When ordered Na2.5Li0.5MnCO7P (space group Pm) is calculated with r2SCAN+U, the energy above the convex hull is 12 meV/atom and the density is 2.95 g/cm3.